{"compound": "junction between AlP0.75As0.25 and Al0.25In0.75P, strained to GaAs (001)", "method": "HSE06 + SOC", "conduction band lineup (Al0.25In0.75P measured from AlP0.75As0.25) [eV]": 0.386, "valence band lineup (AlP0.75As0.25 measured from Al0.25In0.75P) [eV]": -0.254, "calculated band gap Eg of AlP0.75As0.25 [eV]": 1.870, "calculated band gap Eg of Al0.25In0.75P [eV]": 2.002}